DFT results

AgW7Se16 (Cm) by r²SCAN+rVV10 (remark: the magnetic order is undecided) → largest atom-resolved magnetic moment 0.30 μ_B, J_s 0.01 T, magnitude of the spin polarization at the Fermi level 9 %, energy of the lowest non-ferromagnetic order relative to the ferromagnetic state 0.0 meV per magnetic atom